DFT results

With r²SCAN, we obtain for the hafnium zirconium nitride HfZr3N4 (space group #164) a unit cell volume of 95.84 Å³ and a number of formula units Z of 1.